First-principles data

[RPA@r2SCAN] LaPd4Zn [P-6m2]: formation energy = -0.65 eV/atom
[revPBE+D3] C40 TaSi2 [P6422]: formation energy = -0.70 eV/atom [experimental value: formation enthalpy -27.9 kcal/mol, or -0.403 eV/atom (298 K)]
[r2SCAN+rVV10] Ca4WSb4O13 [P4/m]: formation energy = -2.25 eV/atom
[DFT (r2SCAN)] intermetallic La3Pt2 [R-3]: formation energy = -1.05 eV/atom
[HSE06+D3(BJ)] ScSbSe3 [P21/m]: formation energy = -1.12 eV/atom
[r2SCAN+rVV10] Rb2UO2Cl4 [C2/m]: formation energy = -2.56 eV/atom
[DFT-PBEsol] chalcopyrite zinc tin diarsenide [I-42d]: formation energy = -0.15 eV/atom [experimental value: formation enthalpy -58.6 kJ/mol]
[DFT (r2SCAN)] SrB4S7 [Pmn21]: formation energy = -0.83 eV/atom
[DFT (LDA)] ScAl6BN8 [P3m1] (remark: doubtful: it includes the strain energy of another functional's geometry): formation energy = -1.61 eV/atom
[DFT (r2SCAN)] Ti2VB6 (titanium vanadium boride) [P6/mmm]: formation energy = -0.99 eV/atom
[hybrid DFT (HSE06)] intermetallic W2Al3 [P4/m]: formation energy = 0.06 eV/atom
[r2SCAN+rVV10] In31Bi29O (indium bismuth oxide) [Cm]: formation energy = -0.05 eV/atom
[DFT (r2SCAN)] Na4MgSi2Se6 [C2]: formation energy = -1.13 eV/atom
[r2SCAN+D4] HfTe4 (hafnium telluride) [P21/m]: formation energy = -0.58 eV/atom
[PET-MAD-S 1.6 (machine-learned potential)] TaNbGaC (tantalum niobium gallium carbide) [Pm]: formation energy = -0.61 eV/atom
[DFT (r2SCAN)] intermetallic Ag2Au5Al2 [C2/m]: formation energy = -0.21 eV/atom
[PET-OMAD-S (machine-learned potential)] intermetallic LaMg2Ag4 [I4/mmm]: formation energy = -0.26 eV/atom
[r2SCAN+rVV10] Mn2Se2S [R-3m]: formation energy = -0.80 eV/atom
[DFT (r2SCAN)] intermetallic CaMg3Al8 [P3m1]: formation energy = -0.09 eV/atom
[DFT (r2SCAN)] Ti4O5 (titanium oxide) [I4/m]: formation energy = -2.95 eV/atom
[r2SCAN+SOC] Hf2GaC [P63/mmc]: formation energy = -0.88 eV/atom
[DFT (r2SCAN)] Hf24Ge7SiO64 [P-42m]: formation energy = -3.33 eV/atom
[hybrid DFT (HSE06)] D022 TaPt3: formation energy = -0.88 eV/atom
[optB88-vdW] CrCu3Te2Se2 [Cmm2] (remark: doubtful: it includes the strain energy of another functional's geometry): formation energy = -0.18 eV/atom